{"compound": "InZn3Pt4", "space_group": "I4/mmm, #139", "method": "DFT-r2SCAN", "plasma energy [eV]": 7.11, "Fermi-surface rms average of vF [×10⁵ m/s]": 12.6, "electrical resistivity times electron MFP [×10⁻¹⁶ Ω m²]": 12.7, "ħω_p,min [eV]": 6.29, "maximum Drude plasma frequency [eV]": 8.52, "resistivity scaling figure of merit ρλ for the best axis [×10⁻¹⁶ Ω m²]": 8.78}
{"compound": "PdIr3La2Sb4", "space_group": "P-4m2, #115", "method": "DFT-r2SCAN", "plasma energy [eV]": 3.64, "Fermi-surface rms average of vF [×10⁵ m/s]": 4.33, "electrical resistivity times electron MFP [×10⁻¹⁶ Ω m²]": 17.4, "ħω_p,min [eV]": 2.43, "maximum Drude plasma frequency [eV]": 4.12, "resistivity scaling figure of merit ρλ for the best axis [×10⁻¹⁶ Ω m²]": 13.9}
{"compound": "Re2PbO6", "space_group": "R-3m, #166", "method": "DFT-r2SCAN", "plasma energy [eV]": 2.91, "Fermi-surface rms average of vF [×10⁵ m/s]": 4.37, "electrical resistivity times electron MFP [×10⁻¹⁶ Ω m²]": 29.0, "ħω_p,min [eV]": 0.90, "maximum Drude plasma frequency [eV]": 4.88, "resistivity scaling figure of merit ρλ for the best axis [×10⁻¹⁶ Ω m²]": 11.2}
{"compound": "Ru5VNb6", "space_group": "Cmmm, #65", "method": "DFT-r2SCAN", "plasma energy [eV]": 3.42, "Fermi-surface rms average of vF [×10⁵ m/s]": 2.89, "electrical resistivity times electron MFP [×10⁻¹⁶ Ω m²]": 13.9, "ħω_p,min [eV]": 2.76, "maximum Drude plasma frequency [eV]": 3.91, "resistivity scaling figure of merit ρλ for the best axis [×10⁻¹⁶ Ω m²]": 10.9}
{"compound": "Al3RhLa2", "space_group": "P63/mmc, #194", "method": "DFT-r2SCAN", "plasma energy [eV]": 2.92, "Fermi-surface rms average of vF [×10⁵ m/s]": 3.21, "electrical resistivity times electron MFP [×10⁻¹⁶ Ω m²]": 20.3, "ħω_p,min [eV]": 2.81, "maximum Drude plasma frequency [eV]": 3.13, "resistivity scaling figure of merit ρλ for the best axis [×10⁻¹⁶ Ω m²]": 16.2}
{"compound": "TcCePH", "space_group": "P4/nmm, #129", "method": "DFT-r2SCAN", "plasma energy [eV]": 2.42, "Fermi-surface rms average of vF [×10⁵ m/s]": 2.21, "electrical resistivity times electron MFP [×10⁻¹⁶ Ω m²]": 21.6, "ħω_p,min [eV]": 1.52, "maximum Drude plasma frequency [eV]": 2.76, "resistivity scaling figure of merit ρλ for the best axis [×10⁻¹⁶ Ω m²]": 17.7}
{"compound": "MnRh", "space_group": "Pm-3m", "method": "DFT-r2SCAN", "plasma energy [eV]": 3.83, "Fermi-surface rms average of vF [×10⁵ m/s]": 3.03, "electrical resistivity times electron MFP [×10⁻¹⁶ Ω m²]": 11.4}
{"compound": "Sn2ZnPt2RhY3", "space_group": "Amm2, #38", "method": "DFT-r2SCAN", "plasma energy [eV]": 3.58, "Fermi-surface rms average of vF [×10⁵ m/s]": 3.84, "electrical resistivity times electron MFP [×10⁻¹⁶ Ω m²]": 17.0, "ħω_p,min [eV]": 2.76, "maximum Drude plasma frequency [eV]": 4.51, "resistivity scaling figure of merit ρλ for the best axis [×10⁻¹⁶ Ω m²]": 10.2}
{"compound": "Au3Rh2Ba8", "space_group": "C2/m, #12", "method": "DFT-r2SCAN", "plasma energy [eV]": 1.83, "Fermi-surface rms average of vF [×10⁵ m/s]": 3.06, "electrical resistivity times electron MFP [×10⁻¹⁶ Ω m²]": 48.5, "ħω_p,min [eV]": 1.60, "maximum Drude plasma frequency [eV]": 1.97, "resistivity scaling figure of merit ρλ for the best axis [×10⁻¹⁶ Ω m²]": 41.9}
{"compound": "In3AgPd2Y3", "space_group": "P-62m, #189", "method": "DFT-r2SCAN", "plasma energy [eV]": 3.62, "Fermi-surface rms average of vF [×10⁵ m/s]": 4.62, "electrical resistivity times electron MFP [×10⁻¹⁶ Ω m²]": 19.9, "ħω_p,min [eV]": 2.81, "maximum Drude plasma frequency [eV]": 4.86, "resistivity scaling figure of merit ρλ for the best axis [×10⁻¹⁶ Ω m²]": 12.0}
{"compound": "Zn3Cu2V", "space_group": "P4/mmm, #123", "method": "DFT-r2SCAN", "plasma energy [eV]": 5.06, "Fermi-surface rms average of vF [×10⁵ m/s]": 7.41, "electrical resistivity times electron MFP [×10⁻¹⁶ Ω m²]": 15.2, "ħω_p,min [eV]": 2.87, "maximum Drude plasma frequency [eV]": 5.85, "resistivity scaling figure of merit ρλ for the best axis [×10⁻¹⁶ Ω m²]": 11.4}
{"compound": "CrZrP", "space_group": "P4/nmm, #129", "method": "DFT-r2SCAN", "plasma energy [eV]": 2.21, "Fermi-surface rms average of vF [×10⁵ m/s]": 2.42, "electrical resistivity times electron MFP [×10⁻¹⁶ Ω m²]": 27.5, "ħω_p,min [eV]": 2.15, "maximum Drude plasma frequency [eV]": 2.31, "resistivity scaling figure of merit ρλ for the best axis [×10⁻¹⁶ Ω m²]": 21.5}